compound; symmetry; method; wavenumber of the most intense infrared band [cm⁻¹]; intensity of the strongest infrared line [km/mol]; total infrared intensity [km/mol]; max. polar LO freq. [cm⁻¹]
YTiF6; Immm; r2SCAN+U and HSE06; 490; 941; 3456; 655